Simulation summary

compound & space group & theory & volume of the conventional unit cell (10 atoms) [Å³] & volume per atom [Å³] \\
\hline
Bi$_2$CdHf$_2$ & #139 & r2SCAN & 261.5 & 26.15 \\